Calculations on BiGe$_4$Te$_5$ in Immm, #71 with r2SCAN+rVV10 yield a width of the hyperbolic region of 0.00 eV and an average interband ε₂ between 800 and 2500 nm of 71.

With DFT (r2SCAN), we obtain for TaNbW2 in P4/mmm a width of the hyperbolic region of 0.00 eV and an average interband ε₂ between 800 and 2500 nm of 24.

With DFT (r2SCAN), we obtain for Mg$_5$Pt$_4$Cu in P4/mmm, #123 a width of the hyperbolic region of 0.00 eV and an average interband ε₂ between 800 and 2500 nm of 32.

Calculations on Hf7Zr3 in Immm with DFT (r2SCAN) yield a width of the hyperbolic region of 0.00 eV and an average interband ε₂ between 800 and 2500 nm of 38.

Calculations on Mg$_6$GaSn$_5$ in P2/m, #10 with DFT (r2SCAN) yield a width of the hyperbolic region of 0.24 eV and an average interband ε₂ between 800 and 2500 nm of 20.

With DFT (r2SCAN), we obtain for YCo$_2$Cu in R3m, #160 a width of the hyperbolic region of 0.00 eV and an average interband ε₂ between 800 and 2500 nm of 33.

With DFT (r2SCAN), we obtain for YAuAl in P$\bar{6}$m2, #187 a width of the hyperbolic region of 0.00 eV and an average interband ε₂ between 800 and 2500 nm of 36.